Simulation summary

Tl24PbMg3Cl32 [Pm-3m, no. 221] by HSEsol -> unit cell volume (60 atoms) 1994 Å³
LaNi2Al3 [P6/mmm, no. 191] by r2SCAN meta-GGA -> unit cell volume (6 atoms) 101.0 Å³
Ru2VGe [Fm-3m, no. 225] by r2SCAN0 -> cell volume V 210.2 Å³, number of formula units Z 4, volume per atom 13.14 Å³
Hf3Se5Te [P3m1, no. 156] by r2SCAN+rVV10 -> cell volume (Z = 1) 235.0 Å³, volume per atom 26.11 Å³
Co8PdPt [P4/m, no. 83] by r2SCAN meta-GGA -> conventional cell volume (Z = 1) 118.0 Å³
Cs2CdZnP2 [P-6m2, no. 187] by DFT-LDA -> unit cell volume (6 atoms) 170.3 Å³
CeTiN2 [Pnma, no. 62] by r2SCAN meta-GGA -> volume of the conventional unit cell (16 atoms) 202.7 Å³
chalcopyrite silver gallium telluride by GGA-PBE -> conventional cell volume 503.5 Å³, number of formula units Z 4
PtPdNi2Si2 [P4mm, no. 99] by GGA-PBEsol -> cell volume (Z = 1) 74.80 Å³
Na3ScO3 [Pm-3m, no. 221] by r2SCAN meta-GGA -> cell volume V 88.55 Å³, number of formula units Z 1
Hf2SnS4Se2 [Cm, no. 8] by rev-vdW-DF2 -> unit-cell volume (18 atoms) 426.8 Å³
Hf2ZrCrN4 [Pmmm, no. 47] by HSE12s -> unit-cell volume 89.16 Å³, number of atoms in the cell 8
barium disilicide (BaSi2) [I4/mmm, no. 139] by PET-OMat-S (machine-learned potential) -> unit cell volume 146.0 Å³, number of formula units Z 2, volume per atom 24.33 Å³
Cd2ZnS2Se [P3m1] by Stillinger-Weber (force field) -> volume of the conventional unit cell (12 atoms) 288.0 Å³
PuFeC2 [Amm2, no. 38] by r2SCAN meta-GGA -> unit-cell volume (8 atoms) 100.7 Å³
Tl2AgSbBr6 [P2_1/c, no. 14] by r2SCAN+rVV10 -> unit cell volume (Z = 2) 625.2 Å³
BaCaF2Cl2 [R-3m, no. 166] by GGA-PBEsol -> volume of the unit cell (hexagonal axes, 18 atoms) 414.2 Å³, volume per atom 23.01 Å³
HfZrB4 [Pmmm] by PET-OMAD-S (machine-learned potential) -> unit cell volume 59.51 Å³, number of formula units Z 1
ZrCuPdAu [Pmmm, no. 47] by DFT-LDA -> conventional cell volume 63.12 Å³, number of atoms in the cell 4, volume per atom 15.78 Å³
cesium pertechnetate (CsTcO4) [Pnma, no. 62] by r2SCAN+rVV10 -> cell volume V (Z = 4) 457.9 Å³
Na2Au [I4/mcm, no. 140] by r2SCAN meta-GGA -> unit-cell volume (Z = 4) 298.7 Å³
HfNbSi2C4 [P3m1, no. 156] by MACE-MPA-0 (machine-learned potential) -> unit cell volume (Z = 1) 103.6 Å³
Ca2Mg2Hg [I4/mmm, no. 139] by r2SCAN meta-GGA -> conventional cell volume (Z = 2) 301.9 Å³
Tl4Cu3CdF12 [Im-3, no. 204] by r2SCAN meta-GGA -> volume of the conventional unit cell (40 atoms) 593.2 Å³
Ba2SnBi2 [Cmc2_1, no. 36] by r2SCAN+rVV10 -> conventional cell volume 792.8 Å³, number of atoms in the cell 20
L12 CuPd3 by PET-OMat-S (machine-learned potential) -> volume of the unit cell (Z = 1) 58.02 Å³, volume per atom 14.50 Å³
Sc3BiO6 [R3, no. 146] by SCAN -> cell volume (hexagonal axes) 379.6 Å³, number of formula units Z 3
CrRu8 [I4/mmm, no. 139] by r2SCAN meta-GGA -> cell volume 241.3 Å³, number of atoms in the cell 18
6H-ZnS [P63mc] by AM05 -> conventional cell volume 232.8 Å³, number of formula units Z 6, volume per atom 19.40 Å³
NiZnAsBr [P3m1] by r2SCAN+rVV10 -> cell volume V 1475 Å³, number of atoms in the cell 80
Na2CoTiO4 [Imma, no. 74] by r2SCAN meta-GGA -> cell volume (32 atoms) 334.1 Å³
LaAlF6 [Fm-3m, no. 225] by PET-MAD-S 1.6 (machine-learned potential) -> cell volume (Z = 4) 571.6 Å³